Calculated properties

Q: What does r2SCAN+rVV10 shifted to the HSE06 gap give for Ba3Ge2P4 (C2/c)?
A: The refractive index extrapolated to infinite wavelength is 2.96, the ε_inf is 8.74, the RI at 589 nm is 3.55, the optical anisotropy Δn in the long-wavelength limit is 0.138, the birefringence at 589 nm is 0.293 and the direct optical absorption onset E_onset at 1 μm⁻¹ is 1.53 eV.

Task: estimate the r2SCAN+U shifted to the HSE06 gap result for ZnMn3O6 (P21/c).
Answer: refractive index extrapolated to infinite wavelength 2.40, ε_inf 5.74, RI at 589 nm 2.56, optical anisotropy Δn in the long-wavelength limit 0.261, birefringence at 589 nm 0.311 and direct optical absorption onset E_onset at 1 μm⁻¹ 2.52 eV

Task: estimate the r2SCAN shifted to the HSE06 gap result for Rb2PtAuO4 (Amm2).
Answer: refractive index extrapolated to infinite wavelength 2.11, ε_inf 4.44, optical anisotropy Δn in the long-wavelength limit 0.987, birefringence at 589 nm 1.993, direct optical absorption onset E_onset at 1 μm⁻¹ 1.75 eV and calculated absorption edge offset above Eg 0.05 eV

Task: estimate the r2SCAN shifted to the HSE06 gap result for Cu3Ga3SiSe8 (P-4).
Answer: refractive index extrapolated to infinite wavelength 2.74, ε_inf 7.48, RI at 589 nm 3.14, optical anisotropy Δn in the long-wavelength limit 0.022, birefringence at 589 nm 0.044 and direct optical absorption onset E_onset at 1 μm⁻¹ 2.02 eV

Q: What does r2SCAN shifted to the HSE06 gap + SOC give for Li2PbSiS4 (I-42m)?
A: The refractive index extrapolated to infinite wavelength is 2.59, the ε_inf is 6.69, the RI at 589 nm is 2.96, the optical anisotropy Δn in the long-wavelength limit is 0.008, the birefringence at 589 nm is 0.087 and the direct optical absorption onset E_onset at 1 μm⁻¹ is 2.23 eV.

Q: What does r2SCAN+rVV10 shifted to the HSE06 gap give for ordered BaBr0.5Cl1.5 (P-4m2)?
A: The refractive index extrapolated to infinite wavelength is 1.72, the ε_inf is 2.96, the RI at 589 nm is 1.74, the optical anisotropy Δn in the long-wavelength limit is 0.001, the birefringence at 589 nm is 0.001 and the Abbe coefficient is 44.

Task: estimate the r2SCAN+rVV10 shifted to the HSE06 gap result for Ca4SiBr4 (C2/m).
Answer: refractive index extrapolated to infinite wavelength 2.35, ε_inf 5.53, RI at 589 nm 2.80, optical anisotropy Δn in the long-wavelength limit 0.204, birefringence at 589 nm 0.189 and direct optical absorption onset E_onset at 1 μm⁻¹ 1.08 eV

Task: estimate the r2SCAN+rVV10 shifted to the HSE06 gap result for KNaBeCl4 (P21/m).
Answer: refractive index extrapolated to infinite wavelength 1.63, ε_inf 2.64, RI at 589 nm 1.64, optical anisotropy Δn in the long-wavelength limit 0.007, birefringence at 589 nm 0.007 and Abbe coefficient 54